DFT results

| Formula | Symmetry | Method | Result |
|---|---|---|---|
| Sr3B2O6 | R-3c | MACE-MPA-0 (machine-learned potential) | cell volume V (hexagonal axes) 931.5 Å³; number of atoms in the cell 66; volume per atom 14.11 Å³ |
| trigonal V6NiP | P-3 | PBEsol | unit cell volume (Z = 3) 290.8 Å³ |
| monoclinic Al4Si4Te3Se | Pm | r²SCAN+rVV10 | unit-cell volume 315.5 Å³; number of formula units Z 1 |
| rhombohedral Hg3Zn2Se2Te3 | R3m | Stillinger-Weber (force field) | conventional cell volume (hexagonal axes) 871.5 Å³; number of formula units Z 3 |
| Au2AgSn4 | R-3m | PBEsol | unit-cell volume (hexagonal axes) 492.6 Å³; number of atoms in the cell 21; volume per atom 23.45 Å³ |
| orthorhombic CaFeVO5 | P212121 | r2SCAN | cell volume V 398.1 Å³; number of atoms in the cell 32; volume per atom 12.44 Å³ |
| tetragonal Ba2Fe2OSe2Cl2 | I4/mmm | r2SCAN | unit cell volume 402.3 Å³; number of formula units Z 2; volume per atom 22.35 Å³ |
| rhombohedral Ba2BiTaO6 | R-3 | PET-OMat-S (machine-learned potential) | unit cell volume (hexagonal axes) 487.0 Å³; number of atoms in the cell 30; volume per atom 16.23 Å³ |
| triclinic Ag4P3 | P1 | r²SCAN+rVV10 | unit-cell volume 1384 Å³; number of atoms in the cell 77 |
| VCrGe2 | Pbam | r2SCAN | unit cell volume 703.7 Å³; number of atoms in the cell 48; volume per atom 14.66 Å³ |
| cubic VFeSb | F-43m | r2SCAN | unit cell volume (Z = 4) 190.3 Å³ |
| rhombohedral GeSiCSn | R3m | rVV10 | volume of the conventional unit cell (hexagonal axes) 220.9 Å³; number of atoms in the cell 12; volume per atom 18.41 Å³ |